r²SCAN run on SrAsP (Pna2₁) finished: formation energy = -0.79 eV per atom